Simulation summary

| compound | symmetry | functional | formation energy per atom [eV atom⁻¹] |
|---|---|---|---|
| YTlSe$_2$ | R$\bar{3}$m | hybrid DFT (HSE06) | -1.6 |
| MnCrAs$_2$ | Pmn2$_1$ | DFT (PBE) | -0.2 |